| Crystal | Symmetry | Theory | Volume [Å³ per atom] |
|---|---|---|---|
| Ni2MnGa | Fm-3m | OFR2 | 12 |
| CuZnGaSe3 | Cc, no. 9 | PET-OMat-S (machine-learned potential) | 23 |